1. monoclinic VBrCl3 (space group P21/m): r2SCAN+U+rVV10 energy above the convex hull 103 meV atom⁻¹, D_calc 2.66 g cm⁻³
2. Nb2O2(Se2O5)(SeO3)2 (space group Pc): r2SCAN energy above the convex hull 0.0 meV atom⁻¹, cohesive energy (E_coh) 4.68 eV atom⁻¹, D_calc 4.26 g cm⁻³
3. orthorhombic Rb2Pd3Se4 (space group Fddd): r2SCAN+rVV10 energy above the convex hull 0.0 meV atom⁻¹, cohesive energy (E_coh) 3.68 eV atom⁻¹, D_calc 5.67 g cm⁻³
4. monoclinic C8H12CdN10O2 (space group Cc): r2SCAN+rVV10 energy above the convex hull 193 meV atom⁻¹, cohesive energy (E_coh) 4.55 eV atom⁻¹, D_calc 1.97 g cm⁻³